Computed values

monoclinic ordered In0.25Al0.75As0.5Sb0.5 in Cm by r²SCAN → mean distance from Al to its 4 nearest neighbours 2.585 Å